{"formula": "Ag1 Se3 Sr1 Y1", "sg": "Pnma, No. 62", "xc": "r2SCAN+rVV10", "n-type DOS effective mass [m_0]": 0.81, "CB effective density of states at room temperature [per cm³]": 1.8e+19, "energy separation to the next conduction band [eV]": 0.14, "effective mass of holes [m_0]": 0.81, "hole DOS effective mass [m_0]": 1.1, "effective density of states for holes at room temperature [per cm³]": 2.9e+19}
{"formula": "Fe1 Nb2 O9 Sr3", "sg": "P-1, No. 2", "xc": "r2SCAN+U", "n-type DOS effective mass [m_0]": 1.3, "CB effective density of states at room temperature [per cm³]": 3.6e+19, "energy distance to the next-lowest conduction band with the same spin orientation [eV]": 0.04, "effective mass of holes [m_0]": 6.7, "hole DOS effective mass [m_0]": 14, "effective density of states for holes at room temperature [per cm³]": 1.3e+21}
{"formula": "K2BeCl4", "sg": "P21/m", "xc": "r2SCAN+rVV10", "n-type DOS effective mass [m_0]": 0.45, "CB effective density of states at room temperature [per cm³]": 7.5e+18, "energy separation to the next conduction band [eV]": 1.37, "effective mass of holes [m_0]": 1.9, "hole DOS effective mass [m_0]": 7.9, "effective density of states for holes at room temperature [per cm³]": 5.5e+20}
{"formula": "C9H14O4S", "sg": "P-1, No. 2", "xc": "r2SCAN+rVV10", "n-type DOS effective mass [m_0]": 8.8, "CB effective density of states at room temperature [per cm³]": 6.6e+20, "energy separation to the next conduction band [eV]": 0.02, "hole DOS effective mass [m_0]": 20, "effective density of states for holes at room temperature [per cm³]": 2.2e+21, "energy separation between the two highest valence bands [eV]": 0.11}
{"formula": "C3H12BiCl3N6S3", "sg": "Cc, No. 9", "xc": "r2SCAN+rVV10", "n-type DOS effective mass [m_0]": 2.9, "CB effective density of states at room temperature [per cm³]": 1.2e+20, "energy separation to the next conduction band [eV]": 0.04, "effective mass of holes [m_0]": 5.7, "hole DOS effective mass [m_0]": 8.0, "effective density of states for holes at room temperature [per cm³]": 5.7e+20}
{"formula": "SrVO3", "sg": "P-1", "xc": "r2SCAN+U", "n-type DOS effective mass [m_0]": 14, "CB effective density of states at room temperature [per cm³]": 1.3e+21, "energy distance to the next-lowest conduction band with the same spin orientation [eV]": 0.04, "effective mass of holes [m_0]": 14, "hole DOS effective mass [m_0]": 11, "effective density of states for holes at room temperature [per cm³]": 9.1e+20}
{"formula": "Ca2TaMoO6", "sg": "P21/c", "xc": "r2SCAN+U", "n-type DOS effective mass [m_0]": 1.4, "CB effective density of states at room temperature [per cm³]": 4.3e+19, "energy distance to the next-lowest conduction band with the same spin orientation [eV]": 0.15, "effective mass of holes [m_0]": 3.8, "hole DOS effective mass [m_0]": 4.6, "effective density of states for holes at room temperature [per cm³]": 2.5e+20}
{"formula": "Al1 Li1 Sb2 Sr1", "sg": "P3m1, No. 156", "xc": "r2SCAN+rVV10", "n-type DOS effective mass [m_0]": 0.11, "CB effective density of states at room temperature [per cm³]": 9.5e+17, "energy separation to the next conduction band [eV]": 1.57, "effective mass of holes [m_0]": 0.40, "hole DOS effective mass [m_0]": 0.80, "effective density of states for holes at room temperature [per cm³]": 1.8e+19}
{"formula": "BeSiO3", "sg": "Ibam", "xc": "DFT-r2SCAN", "n-type DOS effective mass [m_0]": 0.51, "CB effective density of states at room temperature [per cm³]": 9.2e+18, "energy separation to the next conduction band [eV]": 2.61, "effective mass of holes [m_0]": 2.3, "hole DOS effective mass [m_0]": 2.3, "effective density of states for holes at room temperature [per cm³]": 9e+19}
{"formula": "C13H18N2O", "sg": "P21", "xc": "r2SCAN+rVV10", "n-type DOS effective mass [m_0]": 7.7, "CB effective density of states at room temperature [per cm³]": 5.3e+20, "energy separation to the next conduction band [eV]": 0.01, "effective mass of holes [m_0]": 11, "hole DOS effective mass [m_0]": 12, "effective density of states for holes at room temperature [per cm³]": 1.1e+21}
{"formula": "CmTlPo2", "sg": "R-3m, No. 166", "xc": "r2SCAN+rVV10", "n-type DOS effective mass [m_0]": 1.7, "CB effective density of states at room temperature [per cm³]": 5.7e+19, "energy distance to the next-lowest conduction band with the same spin orientation [eV]": 0.19, "effective mass of holes [m_0]": 0.26, "hole DOS effective mass [m_0]": 0.26, "effective density of states for holes at room temperature [per cm³]": 3.3e+18}
{"formula": "Br8 Ge2 K1 Pu1", "sg": "P-1, No. 2", "xc": "r2SCAN+rVV10", "n-type DOS effective mass [m_0]": 11, "CB effective density of states at room temperature [per cm³]": 9e+20, "energy distance to the next-lowest conduction band with the same spin orientation [eV]": 0.00, "absolute energy difference between the majority- and minority-spin conduction band edges [eV]": 1.45, "hole DOS effective mass [m_0]": 17, "effective density of states for holes at room temperature [per cm³]": 1.8e+21}